First-principles data

We ran r2SCAN on UGeSe in I4/mmm and found that its closest Ge–Ge contact distance is 2.79 Å and its minimum U–Se interatomic distance is 2.95 Å.
We ran r2SCAN on Ba$_2$PdAu in P2$_1$/m and found that its minimum Pd–Au interatomic distance is 2.96 Å and its minimum Ba–Pd interatomic distance is 3.34 Å.
We ran r2SCAN on Sc3Au2Zn in P4/mmm and found that its minimum Sc–Au interatomic distance is 2.89 Å and its minimum Sc–Zn interatomic distance is 2.90 Å.
We ran r2SCAN on Cu$_4$O(SeO$_3$)$_3$ in P$\bar{1}$ and found that its minimum Se–O interatomic distance is 1.68 Å and its minimum Cu–O interatomic distance is 1.91 Å.